Calculated properties

* lithium yttrium lutetium fluoride (LiYLuF7) [Amm2, no. 38]: DFT (r2SCAN) unit cell volume 328.5 Å³, number of formula units Z 2
* Be2 Ge1 P4 Si1 [I-4, no. 82]: DFT (r2SCAN) unit cell volume 273.1 Å³, number of formula units Z 2
* Ag2 K1 P1 S4 [I-42m, no. 121]: DFT (r2SCAN) unit cell volume (16 atoms) 362.7 Å³, volume per atom 22.67 Å³
* tin platinum telluride (Sn3PtTe8) [P-3m1, no. 164]: DFT (LDA) unit cell volume 341.1 Å³, number of atoms in the cell 12
* intermetallic Na2AuIn [Cmcm, no. 63]: DFT (r2SCAN) unit cell volume 396.3 Å³, number of formula units Z 4, volume per atom 24.77 Å³
* Bi2 Ge3 S3 Te3 [R3m, no. 160]: rVV10 unit cell volume (hexagonal axes, 33 atoms) 927.9 Å³
* Pt1 S1 Se1 [P3m1, no. 156]: PBE+D3(BJ) unit cell volume 220.4 Å³, number of atoms in the cell 12, volume per atom 18.37 Å³
* intermetallic LaCuAl3 [I4mm, no. 107]: DFT (r2SCAN) unit cell volume 196.0 Å³, number of atoms in the cell 10
* Al2 B2 C1 [P63/mmc, no. 194]: DFT (r2SCAN) unit cell volume (Z = 2) 90.10 Å³
* Br3 O1 Y1 [Cmc21, no. 36]: r2SCAN+rVV10 unit cell volume 534.4 Å³, number of atoms in the cell 20
* spinel ZnAl2S4: hybrid DFT (HSE06) unit cell volume 1006 Å³, number of atoms in the cell 56
* lithium iodide (LiI) [P63mc, no. 186]: DFT-PBEsol unit cell volume 127.1 Å³, number of formula units Z 2